{"formula": "YGe64", "sg": "P-43m, #215", "xc": "DFT (r2SCAN)", "modulus of rigidity (G) [GPa]": 34, "modulus of elasticity in tension [GPa]": 86}